| formula | space group | method | result |
|---|---|---|---|
| intermetallic Sc8Cu2In | #12 | r²SCAN | T_MFA 45 K; θCW 44 K; magnon energy bandwidth 130 meV |
| magnesium zinc molybdenum oxide (MgZnMoO4) | #74 | r²SCAN | T_MFA 656 K; θCW -516 K |
| Cr2SbS2 | #11 | r²SCAN | T_MFA 576 K; θCW -340 K; magnon energy bandwidth 103 meV; maximum magnon propagation speed 25 km/s |